Calculated properties

[GGA-PBEsol] Co3RuSi8 (space group Pmmm): unit cell volume (Z = 1) = 156.8 Å³